Simulation summary

tetragonal AlHf2Ni2Sb in I-42d, no. 122 was studied in r2SCAN with spin–orbit coupling (remark: The undoped crystal's own electrons and holes change the coefficient by 10 μV/K or more up to 10¹⁹ per cm³ at 600 K and up to 10²⁰ at 900 K, and the second set's often at heavier doping and lower temperature too. Those values, of which some even have their sign reversed, hang on the gap, and on giving electrons and holes the same relaxation time. HSE06 gives these bands a gap of 0.59 eV), where its intrinsic Seebeck coefficient at room temperature equals -429 μV K⁻¹, its intrinsic Seebeck coefficient at 600 K equals -307 μV K⁻¹ and its intrinsic Seebeck coefficient at 900 K equals -263 μV K⁻¹.

Within HSE06 with spin–orbit coupling, monoclinic BiS3Sb3Te3 in Cm, no. 8 is found to have an undoped Seebeck coefficient along the third-best conducting direction at room temperature of 203 μV K⁻¹, an undoped Seebeck coefficient along the third-best conducting direction at 600 K of 175 μV K⁻¹ and an undoped Seebeck coefficient along the third-best conducting direction at 900 K of 174 μV K⁻¹.

monoclinic CdHg2S3 in Cc, no. 9 was studied in r2SCAN with spin–orbit coupling (remark: The undoped crystal's own electrons and holes change the coefficient by 10 μV/K or more up to 10¹⁹ per cm³ at 600 K and up to 10¹⁹ at 900 K, and the second set's often at heavier doping and lower temperature too. Those values, of which some even have their sign reversed, hang on the gap, and on giving electrons and holes the same relaxation time. r2SCAN usually makes a gap too narrow. HSE06 gives these bands a gap of 0.94 eV), where its undoped Seebeck coefficient along the third-best conducting direction at room temperature equals -460 μV K⁻¹, its undoped Seebeck coefficient along the third-best conducting direction at 600 K equals -207 μV K⁻¹ and its undoped Seebeck coefficient along the third-best conducting direction at 900 K equals -133 μV K⁻¹.

Within r2SCAN with spin–orbit coupling, Cu4Mo5O17 in P-1 (remark: The undoped crystal's own electrons and holes change the coefficient by 10 μV/K or more up to 10¹⁸ per cm³ at 600 K and up to 10²⁰ at 900 K, and the second set's often at heavier doping and lower temperature too. Those values, of which some even have their sign reversed, hang on the gap, and on giving electrons and holes the same relaxation time. r2SCAN usually makes a gap too narrow. HSE06 gives these bands a gap of 1.66 eV; The holes are so heavy that they may hop rather than move in bands, which the calculation assumes) is found to have a Seebeck coefficient along the most conductive principal axis at 600 K without doping of -194 μV K⁻¹, a Seebeck coefficient along the most conductive principal axis at 900 K without doping of -155 μV K⁻¹, an intrinsic Seebeck coefficient along the second most conductive axis at 600 K of -638 μV K⁻¹, an intrinsic Seebeck coefficient along the second most conductive axis at 900 K of -453 μV K⁻¹, an undoped Seebeck coefficient along the third-best conducting direction at 600 K of 262 μV K⁻¹ and an undoped Seebeck coefficient along the third-best conducting direction at 900 K of 118 μV K⁻¹.